First-principles data

Crystal & Symmetry & Functional & Remark & Result \\
\hline
Mg$_{2}$Pb$_{4}$S$_{5}$Se & P3m1 & PET-OMat-S (machine-learned potential) & - & unit cell volume (12 atoms) 381.4 Å³ \\
Cu$_{12}$Sn$_{3}$Sb & Pmm2 & DFT-PBE & - & cell volume V (16 atoms) 236.4 Å³ \\
BaNbO$_{2}$N & Ima2 & hybrid DFT (HSE06) & - & volume of the unit cell (Z = 4) 276.0 Å³ \\
SnTe$_{3}$ & Cmcm & DFT (LDA) & doubtful: it relaxed to a cell whose proportions differ from the given one's by over 8% & volume of the unit cell (Z = 4) 486.1 Å³; volume per atom 30.38 Å³ \\
C$_{10}$H$_{6}$Cl$_{2}$N$_{2}$S$_{2}$ & P$\bar{1}$ & r2SCAN+D3(BJ)-ATM & - & volume of the conventional unit cell (44 atoms) 550.6 Å³ \\
MoReS3Se & Pm & rVV10 & - & unit cell volume (6 atoms) 113.9 Å³ \\
Hf$_{6}$ZrTiAs$_{2}$ & P4/mmm & DFT (r2SCAN) & - & conventional cell volume 240.0 Å³; number of formula units Z 1 \\
Sc$_{4}$SnN$_{2}$S & P$\bar{6}$m2 & r2SCAN+SOC & - & unit cell volume 125.3 Å³; number of formula units Z 1; volume per atom 15.66 Å³ \\
Al5GeP4 & R3m & DFT-PBEsol & - & cell volume (hexagonal axes) 631.2 Å³; number of formula units Z 3 \\
ZrTiN2 & P-6 & DFT (r2SCAN) & - & cell volume 141.7 Å³; number of atoms in the cell 12 \\
In$_{3}$AlP$_{2}$N$_{2}$ & Pmm2 & DFT (r2SCAN) & - & volume of the conventional unit cell 149.2 Å³; number of formula units Z 1 \\
La2Ni4GeP3 & P4mm & DFT (r2SCAN) & - & unit cell volume 159.1 Å³; number of atoms in the cell 10 \\
Sr$_{2}$In$_{2}$S$_{5}$ & P$\bar{3}$m1 & rev-vdW-DF2 & - & unit-cell volume 244.5 Å³; number of atoms in the cell 9 \\
SnV2S5Te & P3m1 & r2SCAN+D3(BJ) & - & volume of the unit cell (Z = 1) 182.7 Å³ \\
Ba$_{2}$HfTaO$_{6}$ & Fm$\bar{3}$m & DFT (r2SCAN) & - & cell volume (Z = 4) 564.8 Å³ \\
RhAsSe & P2$_{1}$3 & DFT (LDA) & - & cell volume 204.2 Å³; number of formula units Z 4 \\
Co2Ni5Pd & Pm & EAM (force field) & - & volume of the unit cell (Z = 1) 92.37 Å³; volume per atom 11.55 Å³ \\
InVI2F & P4/mmm & r2SCAN+U+rVV10 & - & volume of the conventional unit cell 136.2 Å³; number of formula units Z 1 \\
CaLa$_{2}$N & R3m & r2SCAN+rVV10 & - & volume of the conventional unit cell (hexagonal axes) 358.6 Å³; number of formula units Z 3 \\
Sc$_{2}$InGaN$_{4}$ & Amm2 & DFT-PBEsol & - & unit cell volume 220.5 Å³; number of formula units Z 2 \\
rock-salt silver bromide & - & DFT-PBEsol & - & unit-cell volume 182.5 Å³; number of atoms in the cell 8 \\
HfIr$_{6}$Ge$_{6}$ & P6/mmm & PET-OMat-S (machine-learned potential) & - & cell volume V 210.8 Å³; number of atoms in the cell 13 \\
Ca23CeW7PoO48 & P-1 & DFT (r2SCAN) & - & cell volume 1049 Å³; number of atoms in the cell 80 \\
LaLuSe$_{2}$F$_{2}$ & Amm2 & r2SCAN+D3(BJ)-ATM & - & conventional cell volume (Z = 2) 280.2 Å³ \\
Fe$_{5}$O$_{8}$ & R$\bar{3}$m & DFT (r2SCAN) & - & unit-cell volume (hexagonal axes, 39 atoms) 418.1 Å³ \\
Li$_{8}$Se$_{3}$S & Pm$\bar{3}$m & DFT-PBE & - & unit cell volume 209.5 Å³; number of formula units Z 1 \\
Zr3Se4 & Cmmm & r2SCAN+rVV10 & - & unit cell volume (Z = 2) 309.8 Å³ \\
Sn$_{2}$Te & Cmcm & rVV10 & - & unit cell volume (Z = 4) 456.5 Å³ \\
Nb$_{3}$S$_{2}$ & I4/mmm & rVV10 & - & conventional cell volume (10 atoms) 182.1 Å³ \\
ScHfIrCu & F$\bar{4}$3m & DFT (r2SCAN) & - & unit cell volume (16 atoms) 271.0 Å³ \\
thortveitite-type scandium disilicate & - & MS1 & - & conventional cell volume 258.0 Å³; number of formula units Z 2 \\
Ir$_{7}$In & Fm$\bar{3}$m & MACE-MPA-0 (machine-learned potential) & - & volume of the unit cell 478.2 Å³; number of atoms in the cell 32 \\